DFT results

Q: What does DFT-PBEsol give for Zn2Hg4STe5 (P3m1, #156)?
A: The elastic stiffness c44 is 14.27 GPa, the Poisson's ratio (Hill) is 0.341, the polycrystalline P-wave velocity is 3.057 km/s, the polycrystalline transverse sound velocity is 1.501 km/s and the Debye temperature from elastic wave velocities is 160.4 K.

Q: What does rVV10 give for Mo3SSe5 (P3m1)?
A: The elastic stiffness c44 is 11.65 GPa and the Poisson's ratio (Hill) is 0.259.

Q: What does PET-OMat-S+D3(BJ) (machine-learned potential) give for Ga2CS (I-42d)?
A: The elastic stiffness c44 is 91.94 GPa, the Poisson's ratio (Hill) is 0.237, the polycrystalline P-wave velocity is 6.378 km/s, the polycrystalline transverse sound velocity is 3.743 km/s and the Debye temperature from elastic wave velocities is 492.6 K.

Q: What does MACE-MPA-0 (machine-learned potential) give for Pb4SSeTe2 (R3m, #160)?
A: The elastic stiffness c44 is 30.42 GPa, the Poisson's ratio (Hill) is 0.281, the polycrystalline P-wave velocity is 2.995 km/s, the polycrystalline transverse sound velocity is 1.652 km/s and the Debye temperature from elastic wave velocities is 172.7 K.

Q: What does PET-OMAD-S (machine-learned potential) give for Be5Ti (P6/mmm, #191)?
A: The elastic stiffness c44 is 143.4 GPa, the Poisson's ratio (Hill) is 0.155, the polycrystalline P-wave velocity is 9.674 km/s, the polycrystalline transverse sound velocity is 6.180 km/s and the Debye temperature from elastic wave velocities is 960.5 K.

Q: What does EAM (force field) give for Cu3CoPtNi (P4mm, #99) (remark: doubtful: it relaxed to a cell whose proportions differ from the given one's by over 8%)?
A: The elastic stiffness c44 is 86.50 GPa, the Poisson's ratio (Hill) is 0.335, the polycrystalline P-wave velocity is 4.440 km/s, the polycrystalline transverse sound velocity is 2.210 km/s and the Debye temperature from elastic wave velocities is 324.2 K.

Q: What does PET-OMat-S (machine-learned potential) give for Hf3Fe4Al (R-3m)?
A: The elastic stiffness c44 is 99.43 GPa, the Poisson's ratio (Hill) is 0.281, the polycrystalline P-wave velocity is 5.016 km/s, the polycrystalline transverse sound velocity is 2.769 km/s and the Debye temperature from elastic wave velocities is 377.1 K.

Task: estimate the DFT-PBEsol result for Na3Ag3Sb2 (R-3m, #166).
Answer: elastic stiffness c44 11.72 GPa, Poisson's ratio (Hill) 0.297, polycrystalline P-wave velocity 3.029 km/s, polycrystalline transverse sound velocity 1.627 km/s and Debye temperature from elastic wave velocities 185.1 K

Task: estimate the MACE-MPA-0 (machine-learned potential) result for MoZrCrRu (P4mm, #99).
Answer: elastic stiffness c44 51.98 GPa, Poisson's ratio (Hill) 0.359, polycrystalline P-wave velocity 5.569 km/s, polycrystalline transverse sound velocity 2.613 km/s and Debye temperature from elastic wave velocities 350.6 K

Q: What does PET-MAD-S 1.6 (machine-learned potential) give for Cs2GeCl4Br2 (I4/mmm, #139)?
A: The elastic stiffness c44 is 8.72 GPa, the Poisson's ratio (Hill) is 0.256, the polycrystalline P-wave velocity is 2.405 km/s, the polycrystalline transverse sound velocity is 1.377 km/s and the Debye temperature from elastic wave velocities is 143.6 K.

Q: What does SevenNet-l3i5 (machine-learned potential) give for Sr2IrGaN (P4/mmm, #123)?
A: The elastic stiffness c44 is 21.12 GPa, the Poisson's ratio (Hill) is 0.311, the polycrystalline P-wave velocity is 3.981 km/s, the polycrystalline transverse sound velocity is 2.084 km/s and the Debye temperature from elastic wave velocities is 243.4 K.

Q: What does PET-OMat-S (machine-learned potential) give for Nb3Ge2 (P4/mbm, #127)?
A: The elastic stiffness c44 is 97.22 GPa and the Poisson's ratio (Hill) is 0.339.

Q: What does PET-OMAD-S (machine-learned potential) give for MgCdZn4Te6 (P3m1, #156)?
A: The elastic stiffness c44 is 15.45 GPa, the Poisson's ratio (Hill) is 0.316, the polycrystalline P-wave velocity is 3.568 km/s, the polycrystalline transverse sound velocity is 1.852 km/s and the Debye temperature from elastic wave velocities is 198.9 K.

Q: What does SevenNet-0 (machine-learned potential) give for MgCdS2 (P-4m2, #115)?
A: The elastic stiffness c44 is 27.04 GPa, the Poisson's ratio (Hill) is 0.347, the polycrystalline P-wave velocity is 4.810 km/s, the polycrystalline transverse sound velocity is 2.329 km/s and the Debye temperature from elastic wave velocities is 268.0 K.

Q: What does MACE-MPA-0 (machine-learned potential) give for CsNa2RhCl6 (R-3, #148)?
A: The elastic stiffness c44 is 5.61 GPa, the Poisson's ratio (Hill) is 0.284, the polycrystalline P-wave velocity is 3.140 km/s, the polycrystalline transverse sound velocity is 1.725 km/s and the Debye temperature from elastic wave velocities is 179.6 K.

Q: What does MACE-MPA-0 (machine-learned potential) give for PtAgCu3 (R3m, #160)?
A: The elastic stiffness c44 is 38.65 GPa, the Poisson's ratio (Hill) is 0.344, the polycrystalline P-wave velocity is 4.267 km/s, the polycrystalline transverse sound velocity is 2.083 km/s and the Debye temperature from elastic wave velocities is 288.4 K.

Task: estimate the MACE-MPA-0 (machine-learned potential) result for CoCuAl12 (R-3, #148).
Answer: elastic stiffness c44 28.92 GPa, Poisson's ratio (Hill) 0.379, polycrystalline P-wave velocity 6.041 km/s, polycrystalline transverse sound velocity 2.664 km/s and Debye temperature from elastic wave velocities 361.2 K

Task: estimate the DFT-PBEsol result for CaAsH (R3m, #160).
Answer: elastic stiffness c44 33.57 GPa, maximum zone-centre vibrational frequency of the computational cell 1856 cm-1, Poisson's ratio (Hill) 0.253, polycrystalline P-wave velocity 4.667 km/s, polycrystalline transverse sound velocity 2.682 km/s and Debye temperature from elastic wave velocities 336.4 K

Task: estimate the PET-OMat-S (machine-learned potential) result for Ti6CrWFe4 (I4/mmm, #139).
Answer: elastic stiffness c44 70.49 GPa, Poisson's ratio (Hill) 0.302, polycrystalline P-wave velocity 6.017 km/s, polycrystalline transverse sound velocity 3.205 km/s and Debye temperature from elastic wave velocities 445.3 K

Q: What does PET-OMat-S (machine-learned potential) give for NbCo4Ge3 (I4/mmm, #139)?
A: The elastic stiffness c44 is 31.40 GPa, the Poisson's ratio (Hill) is 0.396, the polycrystalline P-wave velocity is 5.077 km/s, the polycrystalline transverse sound velocity is 2.103 km/s and the Debye temperature from elastic wave velocities is 303.0 K.

Task: estimate the DFT-PBEsol result for In6PAs5 (P3m1, #156).
Answer: elastic stiffness c44 21.55 GPa, Poisson's ratio (Hill) 0.301, calculated Vickers hardness (empirical relation) 3.936 GPa, polycrystalline P-wave velocity 4.095 km/s, polycrystalline transverse sound velocity 2.184 km/s and Debye temperature from elastic wave velocities 240.0 K

Q: What does rigid-ion Morse (force field) give for BaLi2O2 (I41/amd)?
A: The elastic stiffness c44 is 14.48 GPa, the maximum zone-centre vibrational frequency of the computational cell is 960.4 cm-1, the Poisson's ratio (Hill) is 0.324, the polycrystalline P-wave velocity is 4.487 km/s, the polycrystalline transverse sound velocity is 2.292 km/s and the Debye temperature from elastic wave velocities is 301.7 K.

Task: estimate the EAM (force field) result for Zr4Ta4CuAu3 (I4mm) (remark: doubtful: it relaxed to a cell whose proportions differ from the given one's by over 8%).
Answer: elastic stiffness c44 56.81 GPa, Poisson's ratio (Hill) 0.369, polycrystalline P-wave velocity 3.962 km/s, polycrystalline transverse sound velocity 1.807 km/s and Debye temperature from elastic wave velocities 226.0 K

Task: estimate the DFT-r2SCAN result for Cu2In2SnSb (R3m, #160) (keeping the Au2In2SnSb lattice).
Answer: elastic stiffness c44 11.82 GPa, Poisson's ratio (Hill) 0.327, polycrystalline P-wave velocity 2.766 km/s, polycrystalline transverse sound velocity 1.403 km/s and Debye temperature from elastic wave velocities 160.5 K